{"formula": "In2S5", "sg": "Cc", "case": "neutral S interstitial, 28-atom cell", "xc": "r2SCAN meta-GGA", "largest shift of a host atom [Å]": 0.371}
{"formula": "VZn3Ga3", "sg": "R-3m", "case": "neutral V interstitial, 28-atom cell", "xc": "r2SCAN meta-GGA", "largest shift of a host atom [Å]": 0.045}
{"formula": "NbCrPt6", "sg": "P4/mmm", "case": "neutral H interstitial, 32-atom cell", "xc": "r2SCAN meta-GGA", "largest shift of a host atom [Å]": 0.084}
{"formula": "Ag1 Au1 Zr2", "sg": "P4mm", "case": "neutral zirconium on the silver site, 32-atom supercell", "xc": "r2SCAN meta-GGA", "largest shift of a host atom [Å]": 0.087}